First-principles data

Compound & Space group & Theory & Result \\
\hline
HfGa$_2$Al$_3$ & P-4m2 & r²SCAN & states at Fermi level with spin-orbit coupling 0.30 per eV per atom \\
BaPdCl$_5$ & Immm & r2SCAN+rVV10 & electron mass (along a) 0.045 m_e; electron mass (along b) 5.9 m_e; electron mass (along c) 26 m_e \\